DFT results

At the HSE06 level, Ca on Ga's site next to Sc on Ga's site in wurtzite GaN (P63mc) (remark: shallow levels aren't counted) shows a q_max (most positive stable charge) of 1 e and a lowest stable q of -1 e.